Computed values

We ran r2SCAN+U+rVV10 on Mn3Na6Br14 (P3, trigonal) and found that its magnetic moment is 13.00 μB/formula unit.
When WRuCo4 (F-43m) is calculated with HSE06 (remark: another spin order may be lower), the magnetic moment is 7.89 μB/formula unit.
We ran r2SCAN on Sn4Ge3Si (P-43m) and found that its total magnetic moment is 0.00 μB/formula unit.
When MnAgCl4 (P21/c, monoclinic) is calculated with r2SCAN+U+rVV10, the magnetic moment is 4.00 μB per formula unit.
When MnCsCl4 (P4/mmm, tetragonal) is calculated with r2SCAN+U+rVV10, the magnetic moment is 4.00 μB per formula unit.
We ran vdW-DF-cx on Sn4Ir2Mn (R-3m, rhombohedral) (remark: not the ground state) and found that its total magnetic moment is 3.34 μB/formula unit.
We ran WC on HFeS2 (Pnnm, orthorhombic) (remark: another spin order may be lower) and found that its total magnetic moment is 0.86 μB/formula unit.
When Sn3Br2Cl4 (Amm2) is calculated with r2SCAN+rVV10, the magnetic moment is 0.00 μB per formula unit.
When Pt4AlGe2Si (P21) is calculated with r2SCAN, the net magnetic moment per formula unit is 0.00 μB.
When GaInTl2Te4 (I-42m, tetragonal) is calculated with r2SCAN, the total magnetic moment per formula unit is 0.00 μB.
When CdAuCuO (Pc, monoclinic) is calculated with r2SCAN, the magnetic moment is 0.00 μB per formula unit.
We ran rev-vdW-DF2 on HfSe (R-3m) and found that its net moment is 0.00 μB/formula unit.
When IrRhLi2 (Pnma, orthorhombic) is calculated with r2SCAN+rVV10, the total spin moment is 0.00 μB per formula unit.
When Zn2Ni4Na2O7 (P42nm, tetragonal) is calculated with PBE+U, the net moment per formula unit is 0.00 μB.
When SrSiN2 (P21/c, monoclinic) is calculated with r2SCAN, the net magnetic moment is 0.00 μB/formula unit.
We ran r2SCAN on NaMn3O6 (P1) (remark: the magnetic order is undecided) and found that its total magnetic moment is 0.00 μB/formula unit.
We ran r2SCAN on tetragonal V5Si3 and found that its net magnetic moment is 0.00 μB per formula unit.
When Al2Ti4N3 (P-3m1) is calculated with r2SCAN, the net moment is 0.00 μB per formula unit.
We ran r2SCAN on Co2NdGe2 (I4/mmm, tetragonal) (remark: 4f moments left out) and found that its total magnetic moment is 0.00 μB per formula unit.
We ran r2SCAN+rVV10 on Be2TeSe (P-4m2) and found that its total magnetic moment is 0.00 μB/formula unit.
When MnBiO3 (Pnma, orthorhombic) is calculated with HISS, the total magnetic moment is 4.0 μB/formula unit.
We ran r2SCAN on Pt8Ta (I4/mmm, tetragonal) and found that its magnetic moment is 0.00 μB/formula unit.
We ran r2SCAN+rVV10 on TlTeF5 (Pnma, orthorhombic) and found that its magnetic moment is 0.00 μB per formula unit.
We ran PBE on AgPtNb6 (Pm-3, cubic) and found that its total magnetic moment is 0.00 μB per formula unit.